First-principles data

YZr3Al8 (space group R3m); r2SCAN+SOC; unit cell volume (hexagonal axes, Z = 3): 655.3 Å³
YSc2InP4 (space group I4/mmm, No. 139); PET-MAD-S 1.6 (machine-learned potential); unit cell volume (16 atoms): 330.3 Å³; volume per atom: 20.64 Å³
HfZrAl4 (space group F-43m, No. 216); LDA; unit cell volume: 400.4 Å³; number of formula units Z: 4
Hf3VC4 (space group Pm-3m, No. 221); MS-PBEl; unit cell volume: 93.14 Å³; number of formula units Z: 1